| crystal | space group | method | result |
|---|---|---|---|
| YIrSn | Pnma | DFT (r2SCAN) | conventional cell volume 254.5 Å³; number of formula units Z 4 |
| LaHg$_5$ | P6/mmm | DFT (PBEsol) | conventional cell volume 148.8 Å³; number of atoms in the cell 6 |
| Sc$_4$InGaN$_2$ | P$\bar{6}$m2 | DFT (r2SCAN) | conventional cell volume 131.4 Å³; number of atoms in the cell 8 |
| ReSTe | P6$_3$mc | DFT (LDA) | conventional cell volume 118.1 Å³; number of atoms in the cell 6 |
| Hf$_2$ZrC$_2$N | I4mm | DFT (PBEsol) | conventional cell volume 145.5 Å³; number of atoms in the cell 12; volume per atom 12.13 Å³ |
| TiTa$_2$Si$_2$Ge$_4$ | C2 | DFT (PBEsol) | conventional cell volume (Z = 2) 272.7 Å³; volume per atom 15.15 Å³ |
| Mn$_5$Ga | Cmmm | N12 | conventional cell volume (12 atoms) 133.4 Å³ |
| ScLuTa$_2$O$_8$ | P2 | DFT (PBE) | conventional cell volume (12 atoms) 149.0 Å³ |
| Fe$_2$GaGe | Fm$\bar{3}$m | hybrid DFT (HSE06) | conventional cell volume 181.6 Å³; number of formula units Z 4 |
| SrSiO$_3$ | P$\bar{1}$ | DFT (r2SCAN) | conventional cell volume 425.1 Å³; number of formula units Z 6; volume per atom 14.17 Å³ |
| W$_3$Si$_2$O$_{12}$ | Pbcn | r2SCAN+U | conventional cell volume 1015 Å³; number of formula units Z 4 |
| rock salt SnSb | Fm$\bar{3}$m | vdW-DF-C09 | conventional cell volume 233.0 Å³; number of formula units Z 4 |
| Cu$_2$CdSnSeTe$_3$ | Ama2 | DFT (r2SCAN) | conventional cell volume 922.7 Å³; number of atoms in the cell 32 |
| RbGeF$_3$ | R3m | DFT (r2SCAN) | conventional cell volume (hexagonal axes) 297.0 Å³; number of atoms in the cell 15 |
| Zr$_2$Cu$_2$Pb | P4/mbm | DFT (r2SCAN) | conventional cell volume 185.4 Å³; number of atoms in the cell 10 |
| Hf$_3$ZrSe$_6$Te$_2$ | P2/m | r2SCAN+D3(BJ) | conventional cell volume (12 atoms) 322.3 Å³ |